CsCl3 [I4/mcm]
functional: r²SCAN+rVV10
cell volume V (Z = 4): 535.7 Å³
volume per atom: 33.48 Å³

ZrPtS4 [P-1]
functional: rVV10
volume of the unit cell (24 atoms): 519.0 Å³

RbEu2F5 [I4/mcm]
functional: GGA-PBE
volume of the conventional unit cell: 619.5 Å³
number of formula units Z: 4

Li4AgBr5 [R3m]
functional: GGA-PBEsol
volume of the conventional unit cell (hexagonal axes): 762.5 Å³
number of atoms in the cell: 30

HfRuRhGa [F-43m]
functional: HSE
unit cell volume (16 atoms): 241.4 Å³

SrTe3O8 [P42/m]
functional: r²SCAN
unit cell volume: 318.7 Å³
number of atoms in the cell: 24

Ca4PbO5 [P21/m]
functional: r²SCAN+rVV10
volume of the unit cell: 292.4 Å³
number of atoms in the cell: 20

ZnZrN2 [I41/amd]
functional: PET-MAD-S 1.6 (machine-learned potential)
unit cell volume: 187.2 Å³
number of formula units Z: 4
volume per atom: 11.70 Å³

chromium monosilicide [Pm-3m]
functional: OFR2
unit cell volume: 23.71 Å³
number of atoms in the cell: 2
volume per atom: 11.86 Å³

PbCd3SeTe3 [Pmm2]
functional: r²SCAN
cell volume: 291.5 Å³
number of formula units Z: 1

SrZnSbF [R-3m]
functional: r²SCAN
cell volume V (hexagonal axes): 558.5 Å³
number of atoms in the cell: 24

ScZrN2 [P4/mmm]
functional: PET-OMAD-S (machine-learned potential)
unit cell volume (Z = 1): 45.70 Å³

PbSi3C2Ge2 [P3m1]
functional: GGA-PBE
cell volume V: 134.6 Å³
number of atoms in the cell: 8

In5P4Sb [Cm]
functional: PBEsol+D3(BJ)
cell volume V (20 atoms): 532.5 Å³

Ca2LaY [P4mm]
functional: GGA-PBEsol
unit cell volume: 145.3 Å³
number of atoms in the cell: 4

GaAlN2 [Pmc21]
functional: r²SCAN
cell volume: 87.08 Å³
number of atoms in the cell: 8

BeSnN2 [I-42d]
functional: r²SCAN
volume of the conventional unit cell (16 atoms): 176.2 Å³

Li2ZnSiS4 [I-4]
functional: GGA-PBEsol
volume of the unit cell: 304.7 Å³
number of formula units Z: 2

Pt2Cd3InZn2 [I4mm]
functional: GGA-PBEsol
unit cell volume: 279.5 Å³
number of formula units Z: 2

RuPtPd4Bi6 [R-3]
functional: PET-OMat-S (machine-learned potential)
unit cell volume (hexagonal axes, 36 atoms): 823.2 Å³

Mg5Ag3 [I4/mcm]
functional: GGA-PBEsol
volume of the unit cell (Z = 4): 610.2 Å³

NbMo [C2/m]
functional: GGA-PBEsol
unit cell volume (12 atoms): 195.8 Å³
volume per atom: 16.31 Å³

Hg5P2Cl4 [P21]
functional: r²SCAN+rVV10
unit cell volume: 610.5 Å³
number of formula units Z: 2
volume per atom: 27.75 Å³

InGaTe2 [R3m]
functional: optB88-vdW
cell volume (hexagonal axes): 415.0 Å³
number of atoms in the cell: 12